{"compound": "cubic Laves phase LuIr₂", "method": "r2SCAN+D3", "unit-cell volume [Å³]": 410.9, "number of atoms in the cell": 24}
{"compound": "CaLa2ZrO6", "space_group": "P21/c", "method": "MACE-MPA-0 (machine-learned potential)", "unit-cell volume [Å³]": 297.9, "number of formula units Z": 2}
{"compound": "ScMnCo₄", "space_group": "#216", "method": "DFT (r2SCAN)", "unit-cell volume [Å³]": 311.8, "number of formula units Z": 4}
{"compound": "Ba₂OsC₂", "space_group": "#139", "method": "DFT (r2SCAN)", "unit-cell volume [Å³]": 252.1, "number of atoms in the cell": 10}
{"compound": "EuRhIn", "space_group": "Pnma", "method": "DFT (r2SCAN)", "unit-cell volume [Å³]": 270.4, "number of atoms in the cell": 12}
{"compound": "DyMn2Si2", "space_group": "I4/mmm", "method": "DFT (r2SCAN)", "unit-cell volume (Z = 2) [Å³]": 157.2}
{"compound": "half-Heusler lithium zinc nitride", "method": "DFT (r2SCAN)", "unit-cell volume [Å³]": 115.1, "number of formula units Z": 4, "volume per atom [Å³]": 9.590}
{"compound": "Mo₂RuNi", "space_group": "#65", "method": "DFT (LDA)", "unit-cell volume [Å³]": 106.9, "number of formula units Z": 2, "volume per atom [Å³]": 13.37}
{"compound": "HgCd₂F₆", "space_group": "#71", "method": "r2SCAN+rVV10", "unit-cell volume [Å³]": 238.5, "number of formula units Z": 2}
{"compound": "CdI2-type SiS2", "space_group": "P-3m1", "method": "r2SCAN+rVV10", "unit-cell volume [Å³]": 54.96, "number of atoms in the cell": 3}
{"compound": "Ir2NiSn", "space_group": "P4/mmm", "method": "DFT-PBEsol", "unit-cell volume (4 atoms) [Å³]": 57.92, "volume per atom [Å³]": 14.48}
{"compound": "aluminum nitride (AlN)", "method": "PET-OMat-S+D3(BJ) (machine-learned potential)", "unit-cell volume [Å³]": 41.61, "number of formula units Z": 2}
{"compound": "TiPtHg", "space_group": "P4/nmm", "method": "vdW-DF2", "remark": "doubtful: it relaxed to a cell whose proportions differ from the given one's by over 8%", "unit-cell volume [Å³]": 122.6, "number of atoms in the cell": 6}
{"compound": "BBO (BaB₂O₄)", "space_group": "#60", "method": "DFT (r2SCAN)", "unit-cell volume (Z = 4) [Å³]": 394.8}
{"compound": "Y₂FeSnO₇", "space_group": "#74", "method": "r2SCAN+U", "unit-cell volume (Z = 4) [Å³]": 532.8}
{"compound": "Pt2PbSn", "space_group": "Fdd2", "method": "DFT (r2SCAN)", "unit-cell volume (Z = 16) [Å³]": 1363}
{"compound": "Tl₃AlGa₂Se₅Te", "space_group": "#8", "method": "r2SCAN+D4", "unit-cell volume [Å³]": 693.1, "number of formula units Z": 2}
{"compound": "ZrTi2NbN4", "space_group": "P4mm", "method": "DFT-PBE", "unit-cell volume [Å³]": 84.89, "number of atoms in the cell": 8}
{"compound": "AsS₃", "space_group": "#155", "method": "r2SCAN+rVV10", "unit-cell volume (hexagonal axes) [Å³]": 745.7, "number of atoms in the cell": 24}
{"compound": "Ba4NiBiO8", "space_group": "Cmmm", "method": "DFT-PBEsol", "unit-cell volume [Å³]": 438.2, "number of atoms in the cell": 28}
{"compound": "Mg₂HgZnSe₄", "space_group": "#121", "method": "r2SCAN+rVV10", "unit-cell volume [Å³]": 411.2, "number of formula units Z": 2}
{"compound": "BaCaCu₂", "space_group": "#38", "method": "DFT (r2SCAN)", "unit-cell volume [Å³]": 228.3, "number of formula units Z": 2, "volume per atom [Å³]": 28.54}
{"compound": "Ge2TeO6", "space_group": "P-31m", "method": "r2SCAN+rVV10", "unit-cell volume (Z = 1) [Å³]": 97.92}
{"compound": "ThIrSi", "space_group": "#194", "method": "DFT (r2SCAN)", "unit-cell volume [Å³]": 125.0, "number of atoms in the cell": 6, "volume per atom [Å³]": 20.83}
{"compound": "orthorhombic cadmium stannate", "method": "DFT-PBEsol", "unit-cell volume (Z = 2) [Å³]": 177.0}
{"compound": "MgRhSn₂", "space_group": "#62", "method": "DFT (r2SCAN)", "unit-cell volume (Z = 8) [Å³]": 651.8}
{"compound": "LaY2Mg3RhIr2", "space_group": "Amm2", "method": "DFT (r2SCAN)", "unit-cell volume (Z = 2) [Å³]": 380.3}
{"compound": "MgCd₂O₃", "space_group": "#156", "method": "CHGNet 0.3.0 (machine-learned potential)", "unit-cell volume [Å³]": 93.12, "number of atoms in the cell": 6}
{"compound": "carbon diselenide (CSe₂)", "space_group": "#60", "method": "PET-OMAD-S+D3(BJ) (machine-learned potential)", "unit-cell volume (12 atoms) [Å³]": 296.7}
{"compound": "NiSn₈Sb", "space_group": "#21", "method": "DFT-PBEsol", "unit-cell volume (20 atoms) [Å³]": 507.4, "volume per atom [Å³]": 25.37}
{"compound": "BaSc₃GeN₂", "space_group": "#139", "method": "DFT (r2SCAN)", "unit-cell volume (Z = 4) [Å³]": 532.6}
{"compound": "ZrCo₆Ge₄Si₂", "space_group": "#187", "method": "PET-OMat-S (machine-learned potential)", "unit-cell volume (13 atoms) [Å³]": 167.1}